triclinic C14H26N4O8S [P1] by r2SCAN+rVV10 → density of states effective mass for electrons 8.2 m₀, effective density of states for electrons at room temperature 5.9e+20 cm^-3, gap to the next-higher conduction band 0.02 eV, hole DOS effective mass 15 m₀, effective valence band density of states (300 K) 1.5e+21 cm^-3, energy spacing of the two uppermost valence bands 0.28 eV
cubic CaYCdAg [F-43m] by OFR2 → heat of formation -0.30 eV per atom
monoclinic C4H5ClN2O4 [P21/c] by r2SCAN+rVV10 → convex hull distance ΔE_hull 763 meV/atom, crystal binding energy relative to isolated atoms 4.12 eV per atom, crystallographic density Dx 1.91 g/cc
cubic BaSiF6 [Fm-3m] by r2SCAN+D4 → lowest optical-branch frequency at the BZ center (negative for an imaginary mode) -37.06 cm⁻¹, mean high-frequency relative permittivity 1.751, n∞ (orientational average) 1.323, birefringence (ne − no) 0.000
hexagonal Hf4GaC3 [P63/mmc] by r²SCAN → elastic constant C11 401 GPa, elastic constant C12 87.8 GPa, elastic constant C13 87.3 GPa, elastic constant C33 333 GPa, elastic constant C44 138 GPa
In2AlN2As [P3m1], +2% biaxial strain in the (0001) plane, other dimensions held by HSE → calculated band-gap energy 0.00 eV
tetragonal Sr2Rh3PdSn4 [P-4m2] by r²SCAN → density of states at the Fermi energy 0.67 per eV per atom
triclinic La3Y2In [P-1] by r²SCAN → calculated band-gap energy 0.00 eV